{"formula": "Sc2ZrRu5B2", "sg": "P4/mbm", "xc": "r2SCAN meta-GGA", "resistivity × MFP, worst axis [×10⁻¹⁶ Ω m²]": 23.6}
{"formula": "Ni3Rh3Pt", "sg": "R-3", "xc": "r2SCAN meta-GGA", "resistivity × MFP, worst axis [×10⁻¹⁶ Ω m²]": 9.58, "current spin polarization [%]": -8}
{"formula": "TaFeNi2", "sg": "P4/mmm", "xc": "r2SCAN meta-GGA", "resistivity × MFP, worst axis [×10⁻¹⁶ Ω m²]": 17.4, "current spin polarization [%]": -50}
{"formula": "Na2CrSb2S6", "sg": "C2/m", "xc": "r2SCAN meta-GGA", "resistivity × MFP, worst axis [×10⁻¹⁶ Ω m²]": 275, "current spin polarization [%]": -10}